First-principles data

MgZn5S2Se2Te2 in #1
functional: r2SCAN
density: 4.774 g/cm³
mean nearest-neighbor separation: 2.422 angstrom
a: 7.039 angstrom
unit cell dimension b: 7.039 angstrom
lattice parameter c: 7.092 angstrom
average bond length from Zn to its 4 closest atoms: 2.485 angstrom

K3Sm2ErO6 in #12
functional: r2SCAN
remark: 4f levels left out
hull distance: 5 meV atom⁻¹
density: 5.69 g/cm³

BaZn2(AsO4)2 in R-3, at 600 K
functional: r2SCAN
lattice thermal conductivity κ_L of an individual 100 nm crystallite along the a axis: 1.4 W/mK
lattice thermal conductivity κ_L of an individual 100 nm crystallite along the b axis: 1.4 W/mK
lattice thermal conductivity κ_L of an individual 100 nm crystallite along the c axis: 0.86 W/mK

Sr2LaGa11O20 in #8
functional: r2SCAN+rVV10
mean atomic volume: 12.5 Å^3/atom

interface between crystalline Nb3Mo and a-Al2O3, interfacial oxygen 2 nm⁻²
functional: r2SCAN
remark: a learned potential made the glass
work function Φ of the detached electrode: 4.566 eV
work per unit area to separate the interface without relaxation: 2.601 J/m^2

SrO2(001) on a PrBr3(10-11) substrate
functional: r2SCAN+rVV10
work of interfacial separation: 0.23 J/m^2
d_min (film–substrate): 3.12 angstrom
interface dipole potential: 0.12 eV

GeIrO4 in Cmmm
functional: r2SCAN
position of the reflectivity dip: 720 nm
reflectance at the dip: 8 %

HfZr3O8 in #121
functional: r2SCAN
mean phonon frequency ⟨ω⟩ for Hf atoms: 144 cm⁻¹
mean phonon frequency ⟨ω⟩ for Zr atoms: 214 cm⁻¹
mean phonon frequency ⟨ω⟩ for O atoms: 449 cm⁻¹

FrRb2Ag3Sb2 in #166, neutral antimony on the silver site (Sb_Ag), 32-atom host supercell, chemical potentials taken from the elemental phases
functional: r2SCAN
remark: doubtful
energy of formation: 0.99 eV

Th8Pd30Zn2O in P4/mmm, no spin
functional: r2SCAN
density: 12.04 g/cm³
cohesive energy per atom: 5.09 eV atom⁻¹
D(E_F): 0.212 per eV per atom

VBr2 in #164
functional: r2SCAN+U+rVV10 and HSE06
wavenumber ν̃ of the most intense IR line: 222 cm⁻¹
maximum IR mode intensity: 192 km/mol
total IR intensity: 219 km/mol
highest polar LO phonon frequency: 268 cm⁻¹

La4Cu3Ge in #25, (001) biaxial strain, ε = +1.6%
functional: r2SCAN
electronic density of states near the Fermi level (within about 0.2 eV): 1.034 states/eV per atom

Na2CuRhCl6 in R3
functional: r2SCAN
hull distance: 41 meV atom⁻¹
cohesive energy per atom: 3.20 eV atom⁻¹
density: 3.40 g/cm³

Mg2Co in #225
functional: r2SCAN
density: 2.82 g/cm³
energy above the convex hull of competing phases: 453 meV atom⁻¹
cohesive energy per atom: 2.26 eV atom⁻¹
D(E_F): 0.51 per eV per atom

Y2Pt6Si in #12
functional: r2SCAN
remark: metallic, and in good metals electrons carry most of the heat
Pugh ratio (K/G): 3.01
longitudinal sound velocity: 4.21 km s⁻¹
transverse elastic wave velocity v_t: 2.02 km s⁻¹
v_m: 2.27 km s⁻¹
Debye temp.: 260 K
glass limit of κ_lat: 0.68 W/mK

PbTi3O7 in #11, neutral lead-site vacancy (V_Pb), in the lead-rich limit
functional: r2SCAN
energy of formation: 4.71 eV